Formula  Space group  System  Functional  Result
2H-CuInO2  P63/mmc  (10-12) surface, ending in O over CuO  r²SCAN  surface energy 1.2 J/m²
θ-Al2O3  C2/m, #12  Mg_Al-Mg_Al pair  PBE0  transition level above valence band (+1/0) 0.89 eV; transition level above valence band (0/-1) 1.09 eV; transition level above valence band (-1/-2) 1.39 eV